| Formula | Space group | System | Method | Result | experiment |
|---|---|---|---|---|---|
| CsInBr3 | P21/c | - | r²SCAN+rVV10 | density 4.00 g/cm³; energy above competing phases 43 meV/atom; cohesive energy 2.97 eV/atom | - |
| CuPt-ordered InGaAs2 | R3m | - | r²SCAN+rVV10 | density 5.49 g/cm³; energy above competing phases 34 meV/atom; cohesive energy 3.32 eV/atom | - |
| tetragonal Fe2 Mn2 Se5 | I-4 | - | r2SCAN | density 3.72 g/cm³; cohesive energy 3.75 eV/atom | - |
| tetragonal Ca1 Cd4 Ge3 | P4/mmm | nonmagnetic calculation | r2SCAN | density 6.36 g/cm³; cohesive energy 2.38 eV/atom; states at Fermi level 0.245 per eV per atom | - |
| hexagonal Mg1 O4 Tl1 V1 | P63 | - | r2SCAN | density 4.72 g/cm³; energy above competing phases 28 meV/atom; cohesive energy 5.20 eV/atom | - |
| rhombohedral lithium orthothioborate | R3c | - | r2SCAN | density 1.75 g/cm³; cohesive energy 3.99 eV/atom | - |
| hexagonal beryllium aluminum oxide | P63mc | - | r2SCAN | density 3.71 g/cm³; energy above competing phases 31 meV/atom; cohesive energy 6.39 eV/atom | BeAl2O4 (Pnma): density 3.7 g/cm³ |
| triclinic Br2 Na3 Ni5 O10 | P1 | - | r²SCAN+U | density 3.83 g/cm³ | - |
| Mo3Zn5Al4 | I4/mmm | - | r2SCAN | density 6.97 g/cm³; energy above competing phases 25 meV/atom; cohesive energy 3.39 eV/atom; states at Fermi level 0.42 per eV per atom | - |
| SrCaFeOsO6 | P21 | - | r2SCAN | density 6.62 g/cm³; energy above competing phases 10 meV/atom; cohesive energy 5.60 eV/atom | - |
| monoclinic Ag1 Gd1 Mg8 | C2/m | - | r2SCAN | density 3.34 g/cm³; energy above competing phases 41 meV/atom; cohesive energy 2.11 eV/atom; states at Fermi level 0.40 per eV per atom | - |
| half-Heusler MgNiSb | F-43m | - | r2SCAN | density 6.19 g/cm³; cohesive energy 3.41 eV/atom; states at Fermi level 0.476 per eV per atom | - |
| hexagonal Ag1 Be3 Sc3 Si2 | P-62m | - | r2SCAN | density 3.97 g/cm³; energy above competing phases 42 meV/atom; cohesive energy 4.44 eV/atom; states at Fermi level 0.19 per eV per atom | - |
| CsTe | Immm | - | r2SCAN | density 3.65 g/cm³; energy above competing phases 31 meV/atom; cohesive energy 2.53 eV/atom | - |
| cubic Cd2 Li1 Pd1 | Fm-3m | - | PBEsol | density 8.46 g/cm³; states at Fermi level 0.32 per eV per atom | - |
| trigonal magnesium indium sulfide | P-3m1 | - | r2SCAN | density 3.72 g/cm³; energy above competing phases 26 meV/atom; cohesive energy 3.64 eV/atom | MgIn2S4 (spinel, Fd-3m): density 4.132 g/cm³ (X-ray density) |